DFT results

hexagonal Co2InSb (P-6m2); vdW-DF-cx (remark: another spin order may be lower); magnetic moment per formula unit: 1.49 μB
hexagonal Mo5Ge3 (P63/mcm); rev-vdW-DF2; magnetic moment: 0.00 μB/formula unit
Y2SbAs (I41/amd); r2SCAN+rVV10; magnetic moment: 0.00 μB/formula unit
monoclinic Cd7Zn2OHSe2S6Cl (P21/m); HSE06+D3; total spin moment per formula unit: 0.00 μB
monoclinic FeSrAsO (P21/m); r2SCAN; total spin moment: 0.00 μB per formula unit
cubic NiRa2PoO6 (Fm-3m); r2SCAN+U; total magnetic moment: 0.00 μB/formula unit
tetragonal Nb2OsK3O9 (P4/mmm); r2SCAN; total magnetic moment: 0.00 μB/formula unit
trigonal GeSi3O8 (P3221); HSE06; magnetic moment per formula unit: 0.00 μB
triclinic Hf5Sc17CsSe24S12 (P1); r2SCAN+rVV10; magnetic moment per formula unit: 0.00 μB
LiGd4O2N3 (P3m1); r2SCAN; total magnetic moment per formula unit: 28.0 μB
hexagonal Al3Zr4 (P6/mmm); r2SCAN; magnetic moment: 0.00 μB per formula unit
hexagonal Mo3VSe8 (P-6m2); r2SCAN+rVV10 (remark: the magnetic order is undecided); total magnetic moment: 0.99 μB/formula unit
CrO(SO4) (C2/c); r2SCAN+U; magnetic moment: 2.00 μB per formula unit
monoclinic TaTi (P21/m); r2SCAN; magnetic moment per formula unit: 0.0 μB
trigonal Mo2WSe6 (P3m1); r2SCAN+D4; net magnetic moment: 0.00 μB/formula unit
rhombohedral Ta3B (R-3c); r2SCAN; net moment: 0.00 μB per formula unit